First-principles data

Q: What does r2SCAN meta-GGA give for a-Mo₅₄B₃₀Ti₁₀W₆ (remark: a learned potential made the glass; not converged)?
A: The thermopower at 300 K is -0.3 μV/K.